DFT results

Al3Fe2Ce [P6/mmm, No. 191]; DFT-PBEsol (remark: doubtful); magnetic moment: 0.00 μB/formula unit